DFT results

InGaPSb(010) slab (Cm), 4.2 Å film by PBEsol+D3 => E_vac − E_VBM 5.06 eV